Formula	Symmetry	Method	Remark	Result
Mn₂TeO₆	P312	r2SCAN+rVV10	-	net moment per formula unit 0.00 μB
Gd₂ZrO₅	Cmcm	r2SCAN	-	magnetic moment 0.00 μB/formula unit
Rh₂ZrSi	Pnma	r2SCAN	-	net magnetic moment 0.00 μB per formula unit
YCu₂ScTeSe₃	P6₃mc	HSE06	-	total magnetic moment 0.00 μB per formula unit
Cs₂HfF₆	Amm2	r2SCAN	-	magnetic moment 0.00 μB per formula unit
Ti₄Mo₃Zn	P4mm	r2SCAN	the magnetic order is undecided	total spin moment per formula unit 1.25 μB
Co2TiWO8	Amm2	HSE06	not the ground state	total magnetic moment 8.00 μB/formula unit
PbS₂	P2	optB86b-vdW	-	magnetic moment 0.00 μB per formula unit
Tl2GeS4	C2/m	r2SCAN+rVV10	-	magnetic moment 0.00 μB/formula unit
Y₂MgSi₂	P4/mbm	r2SCAN	-	total spin moment 0.00 μB/formula unit
TiAl3-type TaPd₃	-	PBEsol	-	total spin moment 0.00 μB per formula unit
TlAgSe₂	P-31m	BLYP	-	total spin moment per formula unit 0.00 μB
KZnP	R-3m	r2SCAN+rVV10	-	total spin moment per formula unit 0.00 μB
Nb3Ir5	I4/mmm	r2SCAN	-	net moment 0.00 μB/formula unit
Mg₅Cd₃Hf₄O₁₆	Pm	r2SCAN+rVV10	-	magnetic moment 0.00 μB/formula unit
Mo3S4	P21/m	r2SCAN	-	total magnetic moment 0.00 μB/formula unit
Fe₃Ge	Pm-3m	r2SCAN	-	total magnetic moment 7.79 μB/formula unit
Mn₂Se₃	R-3	AM05	-	total magnetic moment per formula unit 0.00 μ_B
Zr₃TiN₄	R-3m	r2SCAN	-	total magnetic moment per formula unit 0.00 μ_B
PdCr2Te4	C2/m	PBEsol	not the ground state	net magnetic moment 5.51 μB per formula unit
Pd₃P₂S₈	P-3m1	optB86b-vdW	-	total magnetic moment per formula unit 0.00 μB
ZnNi₃S₄	Pmn2₁	r2SCAN+rVV10	-	net moment per formula unit 0.00 μB
AlTiNbO₆	P4₂nm	HSE06	-	magnetic moment 0.00 μB per formula unit
ZrCd8Zn7Si16P32	I-4	r2SCAN	-	total spin moment 2.00 μB per formula unit
beta-Be(OH)₂	-	r2SCAN+rVV10	-	net moment per formula unit 0.00 μB
TaCo₃Ga₂	P-3m1	r2SCAN	-	magnetic moment 2.05 μB per formula unit
Zn₂TeSe	R3m	r2SCAN+rVV10	-	magnetic moment 0.00 μB/formula unit
Ca₂PbI₆	P-3m1	r2SCAN+rVV10	-	total magnetic moment per formula unit 0.00 μB
Rh₂Be	I4/mcm	PBEsol	-	net moment 0.00 μB/formula unit
Ni₂ZrO₄	C2/c	PBE+U	-	net magnetic moment 0.00 μB per formula unit
YCo₄Ga₈	I4/mmm	r2SCAN	-	net magnetic moment 0.00 μB per formula unit
Ta₂FeCoNi₄	Cmmm	HSE06	doubtful: the cell isn't fully relaxed; another spin order may be lower	magnetic moment per formula unit 4.49 μB